First-principles data

ordered Sc2Te0.5Se2.5 (C2, No. 5) (uniaxial strain ∥ [100]: +2.4%) was studied in HSE, where its maximum distance from Te to its first-shell neighbors equals 2.888 angstrom and its mean transverse normal strain equals -0.743 %.
ordered Ge0.6Sn0.4Se0.2Te0.8 (Imm2, No. 44) was studied in HSE, where its maximum distance from Te to its first-shell neighbors equals 3.419 angstrom.